crystal; space group; case; theory; remark; result
LiNi6Si6; P6/mmm; -; r²SCAN; -; "interband imaginary permittivity ε″ at 3 eV 13; interband imaginary permittivity ε″ at 5 eV 13"
BaYbAsBr; R3m; -; r2SCAN+rVV10; -; "worst-axis resistivity scaling figure of merit ρ0 × λ 145 ×10⁻¹⁶ Ω m²; spin polarization of the current 21 %"
C3H6N10Se3; P1; at 2 GPa; rVV10; -; average volume per atom 11.0 Å³/atom
Rb3NpPu2S6; C2/m; -; r2SCAN+rVV10 shifted to the HSE06 gap; -; "computed absorption onset relative to the band gap 0.33 eV; direct optical absorption onset E_onset at 10 μm⁻¹ 2.09 eV; η_max of an ideal 0.5 μm thick solar cell (direct transitions only) 19.9 %"
Sb3As; #25; -; r2SCAN+rVV10; -; "unscreened plasma energy of the conduction electrons 2.84 eV; lowest of the three principal unscreened plasma energies 1.76 eV; energy of the lowest plasmon mode 16.31 eV; plasmonic figure of merit −ε′/ε″ at 633 nm 0.08; solar absorptance of an opaque sample 29 %; light transmittance τv of a 10 nm layer 10 %"
LaGdCu2O2Se2; P4mm; -; r²SCAN; -; "convex hull distance ΔE_hull 7 meV/atom; cohesive energy per atom 5.49 eV/atom; density ρ 7.31 g/cm3"
CsAlVO(PO4)2·H2O; P21/c; -; r2SCAN+U; -; average volume per atom 13.0 Å³/atom
perovskite samarium scandate; -; at 300 K; r²SCAN; -; "grain-interior phonon thermal conductivity parallel to a at 100 nm grain size 2.9 W/m-K; phonon thermal conductivity in the b direction inside one 100 nm grain 2.9 W/m-K; single-grain lattice thermal conductivity κl (c axis, 100 nm grain) 3.0 W/m-K"
Ga2Ni6B; #225; -; r²SCAN; -; K0 202 GPa
CaIrVO6; C2/c; -; r²SCAN; -; "Pugh's ratio B/G 2.33; longitudinal sound velocity vL 5.66 km s⁻¹; vt 2.96 km s⁻¹; vm 3.31 km s⁻¹; characteristic Debye temperature Θ 426 K; κ_min 1.2 W/m-K"
MgLi2Cl2Br2; #65; -; HSE06; doubtful; mh* (harmonic average over directions) 1.099 m0
CaY2S4; Pnma; at 600 K; r²SCAN; -; "third-order anharmonic force in classically sampled thermal configurations as a percent of the harmonic force 25; four-phonon percentage of the total scattering rate of heat-carrying phonons 9; percentage contribution of tunneling to thermal conductivity 18"
MnPd6Sb; P4/mmm; -; r²SCAN; -; "ωp 3.36 eV; r.m.s. Fermi speed 3.56 ×10⁵ m/s; ρ0 × λ 18.2 ×10⁻¹⁶ Ω m²; minimum plasma energy ħω_p 3.30 eV; largest intraband plasma frequency 3.39 eV; best-axis ρλ 17.7 ×10⁻¹⁶ Ω m²"
MgLa2Li3Al4; P-4m2; -; PBEsol; -; average volume per atom 21.7 Å³/atom
Ti2Hf3N5; #139; Ta at the Hf position (Ta(Hf)) (site 2 of 2), 1 in 15; r²SCAN; -; density of states within about 0.4 eV of the Fermi energy 0.383 states/eV per atom
TlBS3; #14; -; r²SCAN; -; CBM effective mass 0.60 m0
MnNa2Cl4; #55; at 300 K; r2SCAN+U; -; "grain-interior phonon thermal conductivity parallel to a at 100 nm grain size 0.88 W/m-K; phonon thermal conductivity in the b direction inside one 100 nm grain 0.82 W/m-K; single-grain lattice thermal conductivity κl (c axis, 100 nm grain) 1.4 W/m-K"
ZnP3O9; #9; -; HSE06; -; computed E_gap 0.00 eV
In2Mg3Ca; #12; -; r²SCAN; -; "interband imaginary permittivity ε″ at 3 eV 10; interband imaginary permittivity ε″ at 5 eV 2.5"
WSSe/HfS2 van der Waals heterostructure; -; -; r2SCAN+rVV10 with HSE06 band edges; this method failed a lab check: barrier for holes; ΔEv (bottom layer relative to the top layer) -1.62 eV
Al3MnSc2; #194; -; r²SCAN; -; "absolute value of the nuclear quadrupole coupling constant of manganese 6.35 MHz; highest pure quadrupole resonance frequency of manganese 1.90 MHz; aluminum electric field gradient (Vzz) -1.58 ×10²¹ V/m²; electric field gradient asymmetry η at the aluminum nucleus 0.30; absolute value of the nuclear quadrupole coupling constant of aluminum 5.59 MHz; highest pure quadrupole resonance frequency of aluminum 1.65 MHz"
Ni2TiSi3; #139; -; r²SCAN; -; worst-axis resistivity scaling figure of merit ρ0 × λ 49.2 ×10⁻¹⁶ Ω m²
eta-carbide-type Cu3Ti3O; -; -; r²SCAN; -; magnetic moment 0.19 μ_B/atom
BaGeOF4; #57; F vacancy (V(F)), site 8e at 0.32 0.58 0.52; r2SCAN with HSE06 band edges; further charges may be stable; "ε(+/-) − Ev 4.12 eV; Ec − ε(+/-) 2.16 eV"